DFT results

r2SCAN+U predicts that Cs3UI6 in P42/m has a centroid of the occupied I 5p PDOS (E_VBM = 0) of -2.40 eV. r2SCAN+rVV10 predicts that Rb2Ag2HfTe4 in C222 has a centroid of the occupied Te 5s PDOS (E_VBM = 0) of -10.71 eV, a Te 5p electron count per atom (filled states) of 4.7 and a centroid of the occupied Te 5p PDOS (E_VBM = 0) of -2.14 eV. r2SCAN gives AgBiIn4S8 in R3m a centroid of the occupied In 5s PDOS (E_VBM = 0) of -6.31 eV, an In 5p electron count per atom (filled states) of 1.5, a S 3p electron count per atom (filled states) of 4.7 and a centroid of the occupied S 3p PDOS (E_VBM = 0) of -2.59 eV.